Calculated properties

GaAuLaCa (F4̄3m, No. 216)
functional: PBEsol
DOS within ~0.2 eV of E_F: 0.640 states/eV per atom
mean Fermi velocity ⟨v_F⟩: 4.760 10⁵ m/s
VRH shear modulus G: 23.99 GPa
E_VRH: 63.57 GPa
elastic stiffness coefficient c11: 80.61 GPa
elastic stiffness coefficient c12: 50.29 GPa

InNbTaC(112̄0) slab (P6̄m2, No. 187), t_film = 7.9 Å
functional: SG4
DOS within ~0.2 eV of E_F: 0.718 states/eV per atom

IrFeYSi₂ (I4̄m2, No. 119), +1% (001) biaxial strain
functional: r²SCAN+rVV10
DOS within ~0.2 eV of E_F: 0.391 states/eV per atom
strain energy per atom: 3.281 meV atom⁻¹
avg. in-plane stress (+ = tension): 3.417 GPa

MoN (P63/mmc)
functional: OFR2
DOS within ~0.2 eV of E_F: 0.383 states/eV per atom

In₂Cu₂B (Immm, No. 71)
functional: PBEsol
DOS within ~0.2 eV of E_F: 0.361 states/eV per atom

bcc chromium metal(311) slab, t_film = 8.9 Å
functional: PBEsol
DOS within ~0.2 eV of E_F: 0.863 states/eV per atom

AlIn₂Y (P4/mmm, No. 123)
functional: rVV10
remark: doubtful
DOS within ~0.2 eV of E_F: 0.469 states/eV per atom
mean Fermi velocity ⟨v_F⟩: 6.488 10⁵ m/s

CoSi (Pnma), +2.4% biaxial strain in the (001) plane, other dimensions held
functional: PBEsol
DOS within ~0.2 eV of E_F: 0.701 states/eV per atom
strain energy per atom: 18.70 meV atom⁻¹
avg. in-plane stress (+ = tension): 10.33 GPa

CTe₂ (carbon ditelluride) (P6₃/mmc, No. 194)
functional: r²SCAN+rVV10
DOS within ~0.2 eV of E_F: 0.507 states/eV per atom
energy relative to the Ibam phase: 386.8 meV atom⁻¹

Ba3LaZn4 (P4/mmm)
functional: HSE06
DOS within ~0.2 eV of E_F: 0.562 states/eV per atom

Pt₃ReY₂Si₄ (P4̄m2, No. 115), +1.5% (001) biaxial strain
functional: HSE06
DOS within ~0.2 eV of E_F: 0.280 states/eV per atom
strain energy per atom: 6.118 meV atom⁻¹
avg. in-plane stress (+ = tension): 3.900 GPa

ZrScN₂(110) slab (P4/mmm, No. 123), t_film = 11.3 Å
functional: HLE17
DOS within ~0.2 eV of E_F: 0.306 states/eV per atom